Formula  Symmetry  Method  Cell volume [Å³]  Number of atoms in the cell
SrCo₂P₂  I4/mmm  PET-OMat-S (machine-learned potential)  165.8  10